Computed values

With r2SCAN+rVV10, we obtain for CsK2HgCl5 [Immm] an electrons per atom (filled shells, Cs 5p) of 6.0, a band centre from the valence band top (filled shells, Cs 5p) of -6.78 eV, an electrons per atom (filled shells, K 3p) of 6.0, a band centre from the valence band top (filled shells, K 3p) of -11.95 eV, an electrons per atom (filled shells, Hg 5d) of 10 and a band centre from the valence band top (filled shells, Hg 5d) of -5.42 eV. Calculations on B15Fe77W8 metallic glass with r²SCAN (remark: a learned potential made the glass) yield a density of 8.76 g/cm³. With PBEsol + SOC, we obtain for Np [Pnma] a plasma energy (a) of 2.0 eV, a plasma energy (b) of 2.0 eV and a plasma energy (c) of 2.1 eV. With r2SCAN+rVV10, we obtain for Ba2AuP [R-3m] an elastic constant (C11) of 54.8 GPa, an elastic constant (C12) of 17.4 GPa, an elastic constant (C13) of 24.1 GPa, an elastic constant (C33) of 35.5 GPa, an elastic constant (C44) of 23.1 GPa and an elastic constant (C14) of 9.5 GPa. Calculations on CdReO4I [C2/m] with r²SCAN yield an energy above hull of 14 meV/atom, a cohesive energy of 4.52 eV/atom, a density of 4.99 g/cm³ and a formation energy with spin-orbit coupling of -1.473 eV/atom. With r²SCAN, we obtain for BaIrO3 [P63/mmc] a wavelength (dip in reflectance) of 600 nm and a reflectance (dip in reflectance) of 10 %. Calculations on Cu4MgGa2Al2O4(AsO4)4 [P1] with r²SCAN yield a net moment of 0.06 μB/atom. Calculations on BaCaO2 [Pnma] with r²SCAN yield a highest mode slope of 7.9 cm-1/GPa, a highest mode Gruneisen parameter of 1.30, a least Gruneisen parameter of modes from 50 cm-1 of -0.4 and a bulk modulus of 83 GPa. With HSE, we obtain for a nearest-neighbor N_C–P_C pair in cubic diamond (C) a binding energy (positive if they attract) (Fermi level at the valence band's top) of -0.74 eV, a binding energy (positive if they attract) (Fermi level at mid-gap) of -0.15 eV, a binding energy (positive if they attract) (Fermi level at the conduction band's bottom) of 1.75 eV and a binding energy (positive if they attract) (between neutral defects) of 2.46 eV. Calculations on C17H13N [C2/c] with r2SCAN+rVV10 yield an energy above hull of 168 meV/atom, a cohesive energy of 5.34 eV/atom and a density of 1.31 g/cm³. With r2SCAN+rVV10 with HSE06 band edges, we obtain for the point defect Nd_Hg in ordered Hg0.5Cd0.5Te [P3m1] (growth conditions most conducive to defect formation) a formation energy with Fermi level at valence band top (charge +1) of 0.81 eV and a formation energy with Fermi level at valence band top (charge 0) of 1.42 eV. Calculations on AgCu2Pt [P-6m2] with mBEEF yield an energy of formation of -0.02 eV/atom. Calculations on MgZnSi [Pnma] with r²SCAN yield a bulk modulus of 77 GPa. With HSE, we obtain for ordered Sr1.25Ca0.75Si [Pm] a calculated band gap of 0.84 eV. Calculations on NiC2O4 [P2_1/c] with r2SCAN+U yield a largest atomic moment of 1.70 μB, a magnetisation of 0.00 T and a lead of parallel spins over the best other order of -18 meV per magnetic atom. Calculations on ZrSnS2 [P63/mmc] with r²SCAN yield an electrons per atom (filled shells, Zr 4d) of 2.9, an electrons per atom (filled shells, Sn 5s) of 1.8, a band centre from the Fermi level (filled shells, Sn 5s) of -6.44 eV, an electrons per atom (filled shells, Sn 5p) of 2.0, an electrons per atom (filled shells, S 3p) of 4.6 and a band centre from the Fermi level (filled shells, S 3p) of -3.60 eV.